At the r2SCAN+rVV10 level, Cl₁₂OsTe₂ (P1̄, No. 2) shows a hole mass (along b) of 1.6 m_e and a hole mass (at 13° from the normal to the ab plane) of 46 m_e. According to DFT (r2SCAN), the lithium strontium technetium nitride LiSr₂TcN₄ (P2₁/m, No. 11) has a hole mass (along b) of 0.91 m_e, a hole mass (at 19° from the normal to the ab plane) of 4.2 m_e and a hole mass (at 19° from a) of 7.5 m_e. According to DFT (r2SCAN), H₂KO₄P (Cc, No. 9) has a hole mass (at 24° from a) of 23 m_e and a hole mass (along b) of 48 m_e. At the r2SCAN+U+rVV10 level, the cesium sodium titanium chloride CsNa₂TiCl₆ (P1, No. 1) shows a hole mass (at 4° from [10−1]) of 8.0 m_e, a hole mass (at 26° from [101]) of 14 m_e and a hole mass (at 20° from b) of 35 m_e. According to r2SCAN+rVV10, the rubidium strontium beryllium bromide RbSrBeBr₅ (C2/c, No. 15) has a hole mass (at 15° from the normal to the bc plane) of 2.3 m_e, a hole mass (at 15° from c) of 7.1 m_e and a hole mass (along b) of 12 m_e. According to r2SCAN+rVV10, Tc3Se4I (P21/c) has a hole mass (at 20° from a) of 0.80 m_e, a hole mass (along b) of 1.2 m_e and a hole mass (at 11° from [101]) of 1.4 m_e. At the DFT (r2SCAN) level, Ba₉O₂₄Sc₂Si₆ (R3̄, No. 148) shows a hole mass (in the ab plane) of 10 m_e and a hole mass (along c) of 7.5 m_e. According to r2SCAN+rVV10, the francium gold chloride Fr₄AuCl₃ (Cmmm, No. 65) has a hole mass (along c) of 1.6 m_e, a hole mass (along b) of 3.9 m_e and a hole mass (along a) of 6.9 m_e. According to r2SCAN+U+rVV10, Cl₃FFeTl₂ (Immm, No. 71) has a hole mass (along b) of 0.93 m_e and a hole mass (along a) of 1.3 m_e. According to r2SCAN+U+rVV10, AgBr₆Fe₂I₂ (P1̄, No. 2) has a hole mass (along [10−1]) of 0.14 m_e, a hole mass (at 8° from [1−10]) of 20 m_e and a hole mass (at 11° from [111]) of 25 m_e. According to r2SCAN+U, Sr3Co2O4Cl2 (I4/mmm) has a hole mass (in the ab plane) of 0.66 m_e. According to r2SCAN+rVV10, H₄N₂O₃-II has a hole mass (in the ab plane) of 34 m_e and a hole mass (along c) of 2.4 m_e. According to r2SCAN+rVV10, K2TcI4Br2 (C2/m) has a hole mass (along b) of 0.62 m_e, a hole mass (at 2° from the normal to the ab plane) of 0.67 m_e and a hole mass (at 2° from a) of 7.3 m_e. At the r2SCAN+rVV10 level, the cesium rubidium strontium bromide CsRb₂SrBr₅ (Immm, No. 71) shows a hole mass (along b) of 0.67 m_e. At the r2SCAN+rVV10 level, Zr2TiSe6 (C2/m) shows a hole mass (at 26° from the normal to the ab plane) of 0.31 m_e, a hole mass (along b) of 0.34 m_e and a hole mass (at 2° from [10−1]) of 0.46 m_e. At the r2SCAN+rVV10 level, C₄H₁₀CaN₂O₅ (P1̄, No. 2) shows a hole mass (at 17° from [10−1]) of 3.2 m_e, a hole mass (at 10° from [110]) of 3.8 m_e and a hole mass (at 22° from [1−11]) of 11 m_e. According to r2SCAN+U+rVV10, the cesium molybdenum bromide Cs₃Mo₂Br₉ (P6₃/mmc, No. 194) has a hole mass (in the ab plane) of 3.9 m_e. According to DFT (r2SCAN), F₂K₄O (Pbam, No. 55) has a hole mass (along c) of 3.5 m_e. According to r2SCAN+rVV10, Ca₂Ga₂O₂Se₃ (P3̄m1, No. 164) has a hole mass (in the ab plane) of 0.81 m_e. At the DFT (r2SCAN) level, MgZnTi2O6 (R3) shows a hole mass (in the ab plane) of 3.1 m_e and a hole mass (along c) of 2.6 m_e. At the r2SCAN+U level, layered perovskite F₄K₂Ni shows a hole mass (in the ab plane) of 28 m_e. At the r2SCAN+rVV10 level, C₁₀H₁₂N₄O₅S₂Zn (C2/c, No. 15) shows a hole mass (along a) of 5.1 m_e, a hole mass (normal to the ab plane) of 30 m_e and a hole mass (along b) of 40 m_e. At the r2SCAN+rVV10 level, MgNa₄Si₂Te₆ (C2, No. 5) shows a hole mass (along b) of 1.0 m_e, a hole mass (along c) of 1.8 m_e and a hole mass (normal to the bc plane) of 5.1 m_e. According to r2SCAN+U, Cr₂Fe₃O₂₄P₆Sb (P1, No. 1) has a hole mass (at 6° from [101]) of 3.5 m_e and a hole mass (at 14° from [10−1]) of 33 m_e. At the r2SCAN+rVV10 level, the praseodymium yttrium chloride PrYCl₃ (C2/m, No. 12) shows a hole mass (along b) of 1.3 m_e, a hole mass (along a) of 1.8 m_e and a hole mass (normal to the ab plane) of 43 m_e. According to r2SCAN+U, AmB₄Fe₃O₁₂ (C2, No. 5) has a hole mass (along a) of 34 m_e. At the r2SCAN+rVV10 level, the hafnium zirconium selenide HfZr₂Se₆ (P3̄1m, No. 162) shows a hole mass (in the ab plane) of 1.5 m_e and a hole mass (along c) of 0.24 m_e. At the r2SCAN+U+rVV10 level, BaCu2MnCl8 (C2/m) shows a hole mass (along b) of 0.56 m_e, a hole mass (at 7° from the normal to the ab plane) of 8.8 m_e and a hole mass (at 7° from a) of 17 m_e. At the r2SCAN+rVV10 level, the manganese hafnium telluride Mn₂HfTe₄ (C2/m, No. 12) shows a hole mass (along a) of 0.28 m_e, a hole mass (along b) of 0.36 m_e and a hole mass (normal to the ab plane) of 2.5 m_e. At the DFT (r2SCAN) level, the yttrium silver tin sulfide Y₃AgSnS₇ (P6₃, No. 173) shows a hole mass (in the ab plane) of 2.5 m_e and a hole mass (along c) of 1.9 m_e. At the r2SCAN+rVV10 level, Bi₂NPSr₆ (P2₁/c, No. 14) shows a hole mass (along b) of 0.48 m_e, a hole mass (at 8° from c) of 0.62 m_e and a hole mass (at 8° from the normal to the bc plane) of 0.74 m_e. At the r2SCAN+rVV10 level, C12H12BiBr3N2 (P-1) shows a hole mass (at 9° from [110]) of 3.5 m_e, a hole mass (at 21° from [1−11]) of 5.3 m_e and a hole mass (at 18° from the normal to the ab plane) of 25 m_e.